Y₃SiSe₂ in Immm, orthorhombic by r²SCAN → elastic constant (C44) 38.9 GPa, elastic constant (C55) 74.4 GPa, elastic constant (C66) 39.8 GPa
Y₄RuIr₃ in I4/mmm, tetragonal by r²SCAN → elastic constant (C11) 212 GPa, elastic constant (C12) 97.0 GPa, elastic constant (C13) 99.3 GPa, elastic constant (C33) 205 GPa, elastic constant (C44) 57.2 GPa, elastic constant (C66) 35.9 GPa
GaSbCl6 in P21/c by r²SCAN+rVV10 → elastic constant (C11) 12.1 GPa, elastic constant (C12) 11.5 GPa, elastic constant (C13) 5.9 GPa, elastic constant (C22) 35.9 GPa, elastic constant (C23) 6.5 GPa, elastic constant (C33) 14.2 GPa
La₃Al₂O₇ in I4/mmm, tetragonal by r²SCAN → elastic constant (C11) 312 GPa, elastic constant (C12) 125 GPa, elastic constant (C13) 127 GPa, elastic constant (C33) 318 GPa, elastic constant (C44) 106 GPa, elastic constant (C66) 144 GPa
Au₂SbF₈ in C2/m, monoclinic by r²SCAN+rVV10 → elastic constant (C44) 10.5 GPa, elastic constant (C55) 36.1 GPa, elastic constant (C66) -0.1 GPa, elastic constant (C15) 18.9 GPa, elastic constant (C25) -1.0 GPa, elastic constant (C35) 10.6 GPa
Na₂Tl₂P₂S₆ in C2/m, monoclinic by r²SCAN+rVV10 → elastic constant (C44) 8.5 GPa, elastic constant (C55) 10.3 GPa, elastic constant (C66) 8.8 GPa, elastic constant (C15) -9.3 GPa, elastic constant (C25) 6.5 GPa, elastic constant (C35) -1.3 GPa
CaLa₂PdIn₃Ge₂ in Amm2, orthorhombic by r²SCAN → elastic constant (C44) 29.7 GPa, elastic constant (C55) 55.4 GPa, elastic constant (C66) 51.7 GPa
Ag2CuRhO4 in P2/m by r²SCAN → elastic constant (C44) 13.0 GPa, elastic constant (C55) 13.6 GPa, elastic constant (C66) 63.5 GPa, elastic constant (C15) 0.6 GPa, elastic constant (C25) -1.7 GPa, elastic constant (C35) -2.7 GPa